We ran DFT (LDA) on tetragonal HfTiNi2Sn2 (No. 115) and found that its energy of mixing from HfNiSn and TiNiSn in the F-43m structure is 13.59 meV/atom.